DFT results

crystal  space group  functional  cell volume (12 atoms) [Å³]
BiTaSe4  Cm  PBE  349.9